Simulation summary

- Sn2GeSi [C2], +1.2% uniaxial strain along [100]: r2SCAN softest optical mode frequency at q = 0 (negative if unstable) 59.29 1/cm
- ordered CaS₀.₂₅Se₀.₅Te₀.₂₅ [No. 115]: r2SCAN ΔE_f -1.96 eV atom⁻¹
- Sc₅PtGa₄ [No. 123]: r2SCAN optical dielectric constant (real part, 633 nm) -2.4, Im(ε) at 633 nm 22
- TiIr [Cmmm]: HSE06 softest optical mode frequency at q = 0 (negative if unstable) 107.5 1/cm
- Ti₃MoN₄(310) surface [No. 221], terminated by a half-occupied layer of Ti₂N₂, with TiMoN₂ beneath: r2SCAN vacuum work function 3.05 eV
- tin(II) sulfate (SnSO₄) [No. 2], negative charge carriers (e⁻): r2SCAN with spin–orbit coupling Seebeck coefficient (1e+18 cm⁻³ doping, 900 K) -695 μV/K, Seebeck coefficient (1e+19 cm⁻³ doping, 900 K) -497 μV/K, Seebeck coefficient (1e+20 cm⁻³ doping, 900 K) -303 μV/K, Seebeck coefficient (1e+21 cm⁻³ doping, 900 K) -136 μV/K
- BaAl₄Sb₂O₁₂(101) surface [No. 87], Al-terminated, with 2 O beneath: r2SCAN surface energy per unit area 1.72 J/m2
- Li₄Sr₃Sb₄ [No. 71]: r2SCAN with spin–orbit coupling (remark: The undoped crystal's own electrons and holes change the coefficient by 10 μV/K or more up to 10²⁰ per cm³ at 300 K, up to 10²¹ at 600 K and up to 10²¹ at 900 K, and the second set's often at heavier doping and lower temperature too. Those values, of which some even have their sign reversed, hang on the overlap, and on giving electrons and holes the same relaxation time. r2SCAN can close a real gap. HSE06 gives these bands no gap) thermoelectric power of the undoped crystal at 300 K -3 μV/K, thermoelectric power of the undoped crystal at 600 K -6 μV/K, thermoelectric power of the undoped crystal at 900 K -10 μV/K
- tetragonal elemental tantalum [No. 136]: r2SCAN D(E_F) 0.70 per eV per atom
- 6H-BaFeO₃: r2SCAN calculated VBM–CBM gap 0.00 eV
- lead(II) zirconate (PbZrO₃) [No. 167]: r2SCAN lead 6s occupation number per atom 1.9, mean energy of the filled lead 6s states measured from the valence band edge -5.80 eV, lead 6p occupation number per atom 0.9, mean energy of the filled lead 6p states measured from the valence band edge -3.19 eV, zirconium 4d occupation number per atom 1.8, mean energy of the filled zirconium 4d states measured from the valence band edge -3.41 eV
- C₁₂H₂₁NO [No. 2]: HSE06 calculated direct gap E_g^dir 6.85 eV, calculated E_gap with SO coupling 6.83 eV